Computed values

Q: What does r2SCAN give for Hg2Ge2AsP3 (space group C2) (remark: without LO-TO splitting)?
A: The ω_max(Γ) is 371 cm-1.

Task: estimate the r2SCAN+rVV10 result for CF on MoSi2N4.
Answer: interlayer binding energy per unit area 18.2 meV/Å², interlayer separation 2.92 Å and interface dipole Δ -0.0416 eV

Q: What does r2SCAN+rVV10 give for Sr12Ca4BiAs3Te10 (space group Pm)?
A: The modulus of rigidity is 22 GPa and the E-modulus is 56 GPa.

Q: What does r2SCAN+rVV10 give for TlLaTeS (space group R-3m)?
A: The calculated E_g (direct) is 1.86 eV and the calculated band gap including spin-orbit coupling is 1.39 eV.

Task: estimate the r2SCAN+rVV10 and r2SCAN result for RbGeBr3 (space group Pna2_1).
Answer: stiffness coefficient c11 19.1 GPa, stiffness coefficient c12 12.9 GPa, stiffness coefficient c13 6.3 GPa, stiffness coefficient c22 18.1 GPa, stiffness coefficient c23 8.6 GPa and stiffness coefficient c33 30.3 GPa

Task: estimate the MACE-MPA-0 (machine-learned potential) result for Ge on the Al site in Ga3AlNP3 (space group Pmm2) (substitution level 1/4).
Answer: substitution energy E_sub 1.39 eV

Q: What does PBEsol give for KSrSCl (space group R3m)?
A: The mean atomic volume is 29.2 A^3/atom.

Task: estimate the r2SCAN+rVV10 result for Cs2AmCl4 (space group I4/mmm).
Answer: 3p-projected electron count per Cl site in the occupied bands 5.5 and normalized first moment of the occupied Cl 3p projected density of states about the VBM -5.29 eV

Q: What does r2SCAN give for alpha-Al4SiC4?
A: The V_zz at the Si nucleus is -1.34 ×10²¹ V/m² and the asymmetry parameter η of the Si EFG tensor is 0.00.

Task: estimate the r2SCAN result for YScPTe (space group R3m).
Answer: unscreened plasma energy of the conduction electrons 2.98 eV, lowest bare plasma energy over all polarisations 1.41 eV, lowest plasmon frequency 0.92 eV, onset of interband transitions 1.00 eV, width of the transparency window above the plasmon 0.09 eV and α_s (opaque sample) 63 %

Task: estimate the r2SCAN result for ScPt5 (space group P-62m).
Answer: reflection dip wavelength λ_dip 460 nm and R at the reflectance dip 52 %

Q: What does r2SCAN+SOC give for Cs2Hg3F8 (space group C2/m)?
A: The energy separation of the spin-split valence bands is 0.00 meV, the linear-in-k valence-band spin-splitting parameter is 0.00 eV Å, the energy separation of the spin-split conduction bands is 0.00 meV and the k-linear conduction-band spin-splitting coefficient is 0.00 eV Å.

Task: estimate the r2SCAN result for Pb on the Mn site in o-LuMnO3 (with 25% lead).
Answer: calculated gap between the highest occupied and lowest unoccupied levels 0.000 eV

Task: estimate the r2SCAN result for RhSnRuO6 (space group P4_2nm).
Answer: 4d-projected electron count per Rh site in the occupied bands 7.0, barycentre of the filled part of the Rh 4d band referenced to the Fermi energy -3.19 eV, 5s-projected electron count per Sn site in the occupied bands 0.6, barycentre of the filled part of the Sn 5s band referenced to the Fermi energy -7.52 eV, 5p-projected electron count per Sn site in the occupied bands 0.8 and barycentre of the filled part of the Sn 5p band referenced to the Fermi energy -5.61 eV

Task: estimate the PBEsol result for ordered Ni5Si0.5Ge0.5 (space group P-1).
Answer: incompressibility 230 GPa

Task: estimate the HSE06 result for As on the S site in Be3ZnS2Se2 (space group Cmm2) (substitution level 1/8).
Answer: calculated maximum gap around the Fermi energy 1.789 eV, calculated gap between the highest occupied and lowest unoccupied levels 0.821 eV, M_tot per cell 1 μB and largest local spin magnetic moment μ_spin 0.269 μB

Q: What does r2SCAN give for TaFeGe (space group Pnma)?
A: The Ta 5d PDOS at E_F (states/eV/Ta atom) is 0.54, the Fe 3d PDOS at E_F (states/eV/Fe atom) is 0.63, the Ge 4s PDOS at E_F (states/eV/Ge atom) is 0.010 and the Ge 4p PDOS at E_F (states/eV/Ge atom) is 0.086.

Task: estimate the r2SCAN result for TiOs7B16 (space group P-6m2) (spin-restricted).
Answer: mean atomic volume 9.0 A^3/atom

Task: estimate the WC result for TiPd2 (space group I4/mmm).
Answer: enthalpy of formation -0.66 eV/atom

Q: What does r2SCAN+U give for SrCu3Mn4O12 (space group Im-3) (remark: the magnetic order is undecided)?
A: The max. atomic moment is 2.62 μB, the magnetization is 0.55 T, the magnitude of the spin polarization at the Fermi level is 9 % and the magnetic energy difference ΔE = E_other − E_FM (lowest-energy other order) is -51 meV per magnetic atom.

Task: estimate the r2SCAN+rVV10 result for FrNiPS4 (space group I4/mcm).
Answer: mean atoms-in-molecules (AIM) charge on Fr 0.86 e, mean atoms-in-molecules (AIM) charge on Ni 0.59 e, mean atoms-in-molecules (AIM) charge on P 1.56 e and mean atoms-in-molecules (AIM) charge on S -0.75 e

Q: What does r2SCAN+SOC give for electrons in AuAlS2 (space group R-3m)?
A: The peak relaxation-time-normalized power factor at 300 K is 8.6 ×10¹⁰ W/(m K² s), the peak relaxation-time-normalized power factor at 600 K is 23 ×10¹⁰ W/(m K² s) and the peak relaxation-time-normalized power factor at 900 K is 41 ×10¹⁰ W/(m K² s).

Q: What does r2SCAN give for Ta on the vanadium site in MgCuVO4 (space group Cmcm) (substitution level 1/4)?
A: The unit-cell parameter a is 5.750 Å, the b lattice parameter is 8.712 Å, the c-axis lattice parameter is 6.268 Å, the average distance from the impurity site to the 4 nearest atoms is 1.857 Å and the relative variation of the volume per atom is 2.276 %.

Q: What does r2SCAN give for B6P (space group Pmna)?
A: The total magnetic moment per atom is 0.00 Bohr magnetons per atom.